{"formula": "Li2SSe2Zr", "sg": "Immm", "xc": "r2SCAN", "electrons per atom (filled shells, Zr 4d)": 2.6, "electrons per atom (filled shells, Se 4p)": 4.8, "band centre from the valence band top (filled shells, Se 4p) [eV]": -2.17, "electrons per atom (filled shells, S 3p)": 5.0, "band centre from the valence band top (filled shells, S 3p) [eV]": -2.63}